Computed values

K2BiSbS2Te2 in Pm, no. 6, (1+1) SL by DFT (PBEsol) => mean distance from Bi to its 6 nearest neighbours 2.982 Å, mean distance from Sb to its 6 nearest neighbours 2.931 Å